{"formula": "Er", "sg": "P63/mmc", "xc": "PBEsol", "conventional cell volume (2 atoms) [Å³]": 58.38, "volume per atom [Å³]": 29.19}
{"formula": "YScAlN₃", "sg": "P3m1, no. 156", "xc": "LDA", "conventional cell volume (Z = 1) [Å³]": 66.03, "volume per atom [Å³]": 11.00}
{"formula": "AgPd₅Al₄", "sg": "P4/mmm, no. 123", "xc": "r2SCAN+rVV10", "conventional cell volume (10 atoms) [Å³]": 144.1, "volume per atom [Å³]": 14.41}
{"formula": "ordered CdGe₀.₅Si₀.₅O₃", "sg": "R3, no. 146", "xc": "MACE-MPA-0 (machine-learned potential)", "conventional cell volume (hexagonal axes) [Å³]": 338.1, "number of atoms in the cell": 30}
{"formula": "Pb₂SnO₆", "sg": "C2/m, no. 12", "xc": "r2SCAN", "conventional cell volume (Z = 2) [Å³]": 252.7, "volume per atom [Å³]": 14.04}
{"formula": "Ga2PN", "sg": "P-4m2", "xc": "RPBE", "conventional cell volume (4 atoms) [Å³]": 65.51}
{"formula": "LiMo₃Te₃", "sg": "P6₃/m, no. 176", "xc": "r2SCAN", "conventional cell volume (Z = 2) [Å³]": 335.7}
{"formula": "Ca3PbTi4O12", "sg": "Pm", "xc": "r2SCAN", "conventional cell volume (20 atoms) [Å³]": 230.2}
{"formula": "CsGaSe₂", "sg": "I4̄m2, no. 119", "xc": "r2SCAN+rVV10", "conventional cell volume [Å³]": 232.4, "number of formula units Z": 2}
{"formula": "NaAlSi", "sg": "P4/nmm, no. 129", "xc": "MACE-MPA-0 (machine-learned potential)", "conventional cell volume [Å³]": 122.4, "number of atoms in the cell": 6}
{"formula": "Ca₂WH₇", "sg": "C2/m, no. 12", "xc": "r2SCAN", "conventional cell volume [Å³]": 442.4, "number of atoms in the cell": 40}
{"formula": "SnZn₃Se₂STe", "sg": "Cm, no. 8", "xc": "r2SCAN", "conventional cell volume [Å³]": 406.8, "number of formula units Z": 2, "volume per atom [Å³]": 25.42}
{"formula": "NbMo₂Ir", "sg": "Ama2, no. 40", "xc": "PBEsol", "conventional cell volume [Å³]": 249.4, "number of formula units Z": 4}
{"formula": "NaTiF4", "sg": "Pbcn", "xc": "r2SCAN", "conventional cell volume (24 atoms) [Å³]": 314.6, "volume per atom [Å³]": 13.11}
{"formula": "Mg₂HfIn₃", "sg": "P4/mmm, no. 123", "xc": "r2SCAN", "conventional cell volume [Å³]": 132.7, "number of formula units Z": 1, "volume per atom [Å³]": 22.12}
{"formula": "ThZrN₂", "sg": "R3̄m, no. 166", "xc": "r2SCAN", "conventional cell volume (hexagonal axes) [Å³]": 172.1, "number of atoms in the cell": 12}